First-principles data

[DFT-r2SCAN] fergusonite LaNbO4 in C2/c, -2% biaxial strain in the (010) plane: longest O bond length in the first coordination shell = 1.902 Å, (010) out-of-plane strain = 1.777 %
[DFT-r2SCAN] zinc metatitanate in Cmc21, No. 36, -1.5% [010] uniaxial strain: longest O bond length in the first coordination shell = 2.131 Å, ⟨ε⊥⟩ = 0.369 %
[r2SCAN+D3(BJ)] C8H12O4 in P-1, at 8 GPa: longest O bond length in the first coordination shell = 1.215 Å, relative volume variation = -19.58 %
[DFT-r2SCAN] HfSnO4 in Cmmm, No. 65, at 5 gigapascals: longest O bond length in the first coordination shell = 2.066 Å, relative volume variation = -2.160 %
[DFT-r2SCAN] beta-trilithium tantalate, at 10 gigapascals: longest O bond length in the first coordination shell = 2.140 Å, relative volume variation = -7.716 %
[DFT-HSE06] Li2Si3O7 in Pbcm, +0.8% uniaxial strain along [100]: longest O bond length in the first coordination shell = 1.657 Å, ⟨ε⊥⟩ = -0.201 %